First-principles data

Task: estimate the r²SCAN result for Ca2Pd6GeB in R-3m.
Answer: absorption of a small sphere in water (400 to 700 nm) 22 μm²/μm³ and absorption of a small sphere in water (700 to 1350 nm) 7.9 μm²/μm³

In experiments on W on Ta2O5 (amorphous), the Schottky barrier for electrons is 0.67 eV (film, effective barrier, bottom interface, CVD Ta2O5 on W, I-V temperature dependence).
Q: What does r²SCAN+rVV10 with HSE06 band edges give for W(110)/B-type pentoxide-type Ta₂O₅(100)?
A: The electron barrier is 1.24 eV.

Task: estimate the r²SCAN result for Sn₄Pd₃ in Ibam (spin polarization neglected).
Answer: density 9.24 g/cm³, cohesive energy 3.96 eV/atom and states at Fermi level 0.417 per eV per atom

Q: What does r²SCAN+U+rVV10 shifted to the HSE06 gap give for VK₂I₄Br₂ in C2/m?
A: The refractive index at 589 nm (nearly perpendicular to the bc plane) is 1.52, the refractive index at 589 nm (at 6° from c) is 1.85 and the refractive index at 589 nm (along b) is 1.91.

Task: estimate the r²SCAN+rVV10 result for ScN₃O₉ in P2₁/c.
Answer: electrons per atom (filled shells, Sc 3d) 1.2, band centre from the valence band top (filled shells, Sc 3d) -3.40 eV, electrons per atom (filled shells, N 2p) 1.8, band centre from the valence band top (filled shells, N 2p) -7.57 eV, electrons per atom (filled shells, O 2p) 4.4 and band centre from the valence band top (filled shells, O 2p) -3.07 eV

Task: estimate the r²SCAN+rVV10 result for an YNiSb(110)/RuAl₂(111) stack.
Answer: work of separation 1.99 J/m², shortest distance across 2.40 Å and interface dipole -0.78 eV

Task: estimate the r²SCAN result for Ni₅Si in Cmmm.
Answer: lowest optical phonon at the zone centre (negative if imaginary) 184.2 cm⁻¹

Q: What does r²SCAN give for ErAu2In in Fm-3m?
A: The formation energy is -0.8 eV per atom.